| formula | symmetry | system | theory | remark | result | experiment |
|---|---|---|---|---|---|---|
| Na3P | P213 | - | r²SCAN | - | density 1.97 g/cm³; energy above competing phases 51 meV/atom | Na3P (hexagonal, P63/mmc): density 1.74 g/cm³ (calculated density) |
| YAl2Si2 | P-3m1 | - | r²SCAN | - | mean phonon frequency (Y) 131 cm-1; mean phonon frequency (Al) 253 cm-1; mean phonon frequency (Si) 290 cm-1 | - |
| Sr3PBr3 | I4132 | - | r2SCAN+rVV10 | - | energy above hull 0.0 meV/atom; cohesive energy 4.06 eV/atom; density 3.74 g/cm³ | - |
| trigonal DyH3 | - | - | r²SCAN | has imaginary modes | most imaginary phonon frequency -224 cm-1 | - |
| Ba11W4O23 | P1 | - | r²SCAN | - | mean Bader basin volume (Ba) 24.2 Å³; mean Bader basin volume (W) 9.0 Å³; mean Bader basin volume (O) 15.2 Å³ | - |
| Ba7SrO8 | P-6m2 | - | r²SCAN | - | density 6.080 g/cm³; mean distance to the nearest neighbour 2.696 Å; lattice constant a 7.518 Å; lattice constant c 6.566 Å; mean distance from Ba to its 6 nearest neighbours 2.729 Å; mean distance from Sr to its 6 nearest neighbours 2.668 Å | - |
| CoPtBe2 | Fm-3m | - | r²SCAN | - | mean Bader basin volume (Co) 12.5 Å³; mean Bader basin volume (Pt) 23.8 Å³; mean Bader basin volume (Be) 1.9 Å³ | - |
| Zn5Ga2 | Ibam | - | r²SCAN | - | colour CIELAB (L*) 93; colour CIELAB (a*) 0.00; colour CIELAB (b*) 0.00; colour CIELAB (C*) 0.00 | - |
| diamond-cubic Si | - | diffusion of Si-site Al via Si vacancies, q = -1 | HSE | In r2SCAN, at the lowest form, the triplet lies only +0.06 eV from the closed shell before it relaxes, and it has a path only in the smaller cell; this method missed its lab check | migration barrier (in all three dimensions) 1.69 eV | - |
| Y5Si2Bi2 | Cmce | - | r2SCAN+rVV10 | - | formation energy -1.0 eV/atom | - |
| Ti2Ta3V3O16 | P1 | - | r²SCAN | - | volume 11 Å³/atom | - |
| η-Fe5Si3 | - | Li atom occupying a Si lattice site (Li_Si), 1 in 12 | GGA-PBEsol | - | density of states within about 0.4 eV of the Fermi level 0.937 states/eV per atom; spin polarisation near the Fermi level -32.60 %; net spin moment of the cell 30.3 μB; largest spin moment on one atom 2.273 μB | - |
| MgCN2 | Pnma | - | GGA-PBEsol | - | lowest optical phonon at the zone centre (negative if imaginary) 108.1 cm⁻¹; mean lattice thermal conductivity at 300 K 12.80 W/(m K); mean lattice thermal conductivity at 300 K with a single isotope of each element 13.14 W/(m K) | - |
| Mg3TaPd12 | P4/mmm | - | r²SCAN | - | formation energy -0.5 eV/atom | - |
| Sn2Se3 | R-3m | - | rVV10 | - | density of states within about 0.2 eV of the Fermi level 0.465 states/eV per atom; shear modulus (Hill average) 8.25 GPa; Young's modulus (Hill average) 23.22 GPa; elastic constant C11 69.53 GPa; elastic constant C12 34.95 GPa; elastic constant C13 32.05 GPa | - |
| SrTi2O5 | C2 | - | HSE | - | theoretical band gap 3.5 eV | - |
| AuRuTe4 | P2/m | - | r2SCAN+rVV10 | - | electrons per atom (filled shells, Te 5p) 4.1; band centre from the Fermi level (filled shells, Te 5p) -3.20 eV | - |
| PaNi3(0001) surface | P63/mmc | no spin | r²SCAN | - | work function 3.9 eV | - |
| YZn2MoO6 | Pca21 | - | r²SCAN | - | density 5.64 g/cm³; energy above competing phases 55 meV/atom; cohesive energy 5.34 eV/atom; states at Fermi level 0.12 per eV per atom | - |
| Bi(01-12) on a Cu3PSe4(110) substrate | - | - | r2SCAN+rVV10 with HSE06 band edges | this method failed a lab check: a barrier's change between two metals on one substrate | electron barrier 0.32 eV; hole barrier 0.75 eV | - |
| Cs3Pr2ErTe6 | C2/m | - | r2SCAN+rVV10 | - | volume 41 Å³/atom | - |
| HfTeH2 | R3m | - | optB88-vdW | - | elastic constant C13 34.29 GPa; elastic constant C33 195.6 GPa; elastic constant C44 43.01 GPa; Poisson's ratio (Hill average) 0.234; longitudinal speed of sound in a polycrystal 4.343 km/s; transverse speed of sound in a polycrystal 2.560 km/s | - |
| GaSe2 | Pm | - | r2SCAN+rVV10 | - | nearest neighbours (Ga–Se) 2.36 Å; nearest neighbours (Se–Se) 2.37 Å | - |
| Li4HoSc3Se8 | R-3m | - | r2SCAN shifted to the HSE06 gap | 4f levels left out | theoretical onset above band gap 0.85 eV; onset of direct absorption at 10 per μm 3.08 eV; direct absorption at 589 nm 0.0094 per μm; efficiency of an ideal solar cell 0.5 μm thick by direct absorption 5.6 % | - |
| W3Ag2Ni | P4/mmm | - | r²SCAN | - | density 15.09 g/cm³; mean distance to the nearest neighbour 2.649 Å; lattice constant a 2.674 Å; lattice constant c 12.71 Å; mean distance from the Ag site to its 12 nearest neighbours 2.860 Å | - |
| Sn5W8O22 | P63/m | - | r2SCAN+U | - | electron density of states mass 5.7 m_e; effective density of conduction states at 300 K 3.4e+20 per cm³; distance to the next conduction band 0.00 eV; hole mass 1.5 m_e; hole density of states mass 3.3 m_e; effective density of valence states at 300 K 1.5e+20 per cm³ | - |
| NbCu3 | P4/nmm | on the lattice of NbAu3 | GGA-PBEsol | - | lowest optical phonon at the zone centre (negative if imaginary) 41.38 cm⁻¹ | - |
| GdRu2P2 | I4/mmm | (001) surface, ending in half a plane of Gd over P | r²SCAN | - | moment within spheres of topmost atoms (Gd) 7.11 μB | - |
| langasite-type Sr3Ga3TaSi2O14 | - | - | r²SCAN | - | mean Bader charge (Sr) 1.68 e; mean Bader charge (Ga) 1.98 e; mean Bader charge (Ta) 3.05 e; mean Bader charge (Si) 3.30 e; mean Bader charge (O) -1.47 e | - |
| Fe6IrSi | R-3m | on the lattice of Fe6IrGa | PBEsol+DMFT | - | largest lasting moment of a d shell in the paramagnet 2.290 μB; largest instantaneous moment of a d shell 2.609 μB | - |
| Nb2AuN | Cmcm | - | r²SCAN | - | resistivity times mean free path along worst axis 47.7 ×10⁻¹⁶ Ω m² | - |
| KAgTeBr6 | P312 | - | r2SCAN+rVV10 | - | theoretical least direct gap 2.07 eV; theoretical band gap with spin-orbit coupling 1.76 eV | - |